First-principles data

Crystal & Symmetry & Functional & Real part ε_1 of the complex permittivity for 633 nm light & Imaginary part of the dielectric constant at a wavelength of 633 nm \\
\hline
monoclinic Ni-Cu-Ga compound Ni2Cu2Ga & C2/m & r2SCAN & -7.4 & 14 \\
tetragonal strontium copper germanide (SrCu9Ge4) & I4/mcm & r2SCAN & -8.6 & 32 \\
Ta4Nb3Au & Pmmm & r2SCAN & -8.9 & 21 \\
orthorhombic Ni-Pd-Pt compound Ni2Pd2Pt & Immm & r2SCAN & -15 & 20 \\
Zr3MoRh2 & P-3m1 & r2SCAN & -2.1 & 24 \\
tetragonal lanthanum chromium iron phosphide (LaCrFeP2) & I-4m2 & r2SCAN & 1.2 & 19 \\
tetragonal Ti-Zn-In compound TiZn2In & P4/mmm & r2SCAN & 4.3 & 21 \\
tetragonal Au-Be compound Au2Be & I4/mmm & r2SCAN & -19 & 5.0 \\